{"compound": "Rb4La3YS8", "space_group": "R-3m", "method": "r²SCAN+rVV10", "electron mass m* in the basal (ab) plane [mₑ]": 0.70, "me* along c [mₑ]": 0.83}
{"compound": "Tl3DyBi2Se6", "space_group": "C2/m", "method": "r²SCAN+rVV10", "electron effective mass at 12° from [10−1] [mₑ]": 0.16, "electron m* (∥ b) [mₑ]": 0.32, "electron effective mass at 17° from [101] [mₑ]": 0.41}
{"compound": "TlUOBr4", "space_group": "C2/m", "method": "r²SCAN+rVV10", "electron effective mass m* along a direction tilted 3° from the reciprocal axis a* [mₑ]": 16, "electron m* (∥ b) [mₑ]": 18, "electron effective mass at 3° from the c axis [mₑ]": 28}
{"compound": "rubidium cyanate (RbOCN)", "space_group": "Ima2", "method": "r2SCAN", "me* along a [mₑ]": 0.54, "electron m* (∥ b) [mₑ]": 0.59, "me* along c [mₑ]": 0.60}
{"compound": "Ba6Fe8S15", "space_group": "I4/m", "method": "r2SCAN", "electron mass m* in the basal (ab) plane [mₑ]": 8.3, "me* along c [mₑ]": 3.5}
{"compound": "Ba2LaMoO6", "space_group": "C2/m", "method": "r²SCAN+U", "electron m* (∥ b) [mₑ]": 0.84, "me* along a [mₑ]": 0.90, "electron effective mass perpendicular to the ab plane [mₑ]": 46}
{"compound": "RbZn4P3", "space_group": "P4/mmm", "method": "r2SCAN", "electron mass m* in the basal (ab) plane [mₑ]": 0.17, "me* along c [mₑ]": 37}
{"compound": "RbOsTeO6", "space_group": "P312", "method": "r2SCAN", "electron mass m* in the basal (ab) plane [mₑ]": 1.2, "me* along c [mₑ]": 44}
{"compound": "Fr2AgCl7", "space_group": "I4/mmm", "method": "r²SCAN+rVV10", "electron mass m* in the basal (ab) plane [mₑ]": 0.39}
{"compound": "PbOs(PO4)2", "space_group": "C2/m", "method": "r2SCAN", "electron mass 9° off the ab-plane normal [mₑ]": 3.8, "conduction-band effective mass at 9° from the a axis [mₑ]": 7.0, "electron m* (∥ b) [mₑ]": 15}
{"compound": "ScOsH5", "space_group": "Cmcm", "method": "r2SCAN", "me* along c [mₑ]": 0.47, "electron m* (∥ b) [mₑ]": 1.4, "me* along a [mₑ]": 2.6}
{"compound": "Y3RhO6", "space_group": "R-3", "method": "r2SCAN", "electron mass m* in the basal (ab) plane [mₑ]": 4.2, "me* along c [mₑ]": 5.0}
{"compound": "inverse perovskite Ba3SiO", "method": "r²SCAN+rVV10", "electron m* (∥ b) [mₑ]": 0.26, "me* along a [mₑ]": 0.61, "me* along c [mₑ]": 1.1}
{"compound": "Sr2MgSnO5", "space_group": "Cmc2_1", "method": "r2SCAN", "me* along a [mₑ]": 0.32, "electron m* (∥ b) [mₑ]": 0.37, "me* along c [mₑ]": 0.44}
{"compound": "K3CeU2Se6", "space_group": "C2/m", "method": "r²SCAN+rVV10", "me* along a [mₑ]": 0.40, "electron m* (∥ b) [mₑ]": 0.41, "electron effective mass perpendicular to the ab plane [mₑ]": 0.76}
{"compound": "C11H17ClO2", "space_group": "P-1", "method": "r²SCAN+rVV10", "electron effective mass at 16° from [110] [mₑ]": 2.6, "electron effective mass at 10° from [1−10] [mₑ]": 3.5, "electron effective mass at 12° from the c axis [mₑ]": 12}
{"compound": "BaZn(BO3)F", "space_group": "P-6", "method": "r2SCAN", "electron mass m* in the basal (ab) plane [mₑ]": 0.52, "me* along c [mₑ]": 0.49}
{"compound": "PbTeF6", "space_group": "P2_1/c", "method": "r2SCAN", "conduction-band effective mass at 9° from the a axis [mₑ]": 1.3, "electron m* (∥ b) [mₑ]": 2.6, "electron mass 9° off the ab-plane normal [mₑ]": 3.8}
{"compound": "AlTeS3", "space_group": "P2_1/c", "method": "r²SCAN+rVV10", "effective electron mass m*e (∥ [101]) [mₑ]": 0.084, "electron m* (∥ b) [mₑ]": 7.3, "effective electron mass m*e (∥ [10−1]) [mₑ]": 14}
{"compound": "BaSbTe2F", "space_group": "P4/nmm", "method": "r²SCAN+rVV10", "electron mass m* in the basal (ab) plane [mₑ]": 0.094, "me* along c [mₑ]": 11}
{"compound": "CaYSe2F", "space_group": "P4/nmm", "method": "r2SCAN", "electron mass m* in the basal (ab) plane [mₑ]": 0.24}
{"compound": "C14H24N6O12S2Zn", "space_group": "P-1", "method": "r²SCAN+rVV10", "electron effective mass m* along a direction tilted 9° from the reciprocal axis a* [mₑ]": 8.6, "electron effective mass me* (14° off the b-axis) [mₑ]": 11, "electron mass 15° off the ab-plane normal [mₑ]": 49}
{"compound": "C8H15ClFNO4", "space_group": "P-1", "method": "r²SCAN+rVV10", "electron m* (∥ b) [mₑ]": 5.7}
{"compound": "Na5TbW4O16", "space_group": "I4_1/a", "method": "r2SCAN", "electron mass m* in the basal (ab) plane [mₑ]": 4.2, "me* along c [mₑ]": 8.6}
{"compound": "Ba2CaS3", "space_group": "Immm", "method": "r²SCAN+rVV10", "me* along a [mₑ]": 0.37, "me* along c [mₑ]": 0.41, "electron m* (∥ b) [mₑ]": 0.67}
{"compound": "FeVSbO6", "space_group": "P42nm", "method": "r²SCAN+U", "electron mass m* in the basal (ab) plane [mₑ]": 5.7}
{"compound": "Sr4Y3F17", "space_group": "P1", "method": "r2SCAN", "electron effective mass at 17° from [111] [mₑ]": 1.0, "electron effective mass at 14° from [1−1−1] [mₑ]": 1.1, "electron effective mass at 8° from [01−1] [mₑ]": 1.2}
{"compound": "CaMgSn", "space_group": "P21/m", "method": "r2SCAN", "electron m* (∥ b) [mₑ]": 0.087, "electron effective mass at 21° from [10−1] [mₑ]": 0.89, "electron effective mass at 8° from [101] [mₑ]": 1.0}
{"compound": "C11H13N5O5", "space_group": "P1", "method": "r²SCAN+rVV10", "conduction-band effective mass at 2° from the a axis [mₑ]": 2.0, "electron effective mass me* (10° off the b-axis) [mₑ]": 32}
{"compound": "C10H28Cl4N4O4", "space_group": "P-1", "method": "r²SCAN+rVV10", "electron effective mass me* (20° off the b-axis) [mₑ]": 1.1, "electron effective mass m* along a direction tilted 18° from the reciprocal axis a* [mₑ]": 2.0, "electron effective mass at 12° from the c axis [mₑ]": 4.2}
{"compound": "CrBr2·2H2O", "space_group": "C2/m", "method": "r²SCAN+U+rVV10", "electron effective mass at 2° from [10−1] [mₑ]": 0.65, "electron mass 28° off the ab-plane normal [mₑ]": 1.2, "electron m* (∥ b) [mₑ]": 2.7}
{"compound": "ordered TiI0.5Cl1.5", "space_group": "Pmn2_1", "method": "r²SCAN+U+rVV10", "electron m* (∥ b) [mₑ]": 4.0, "me* along a [mₑ]": 5.5}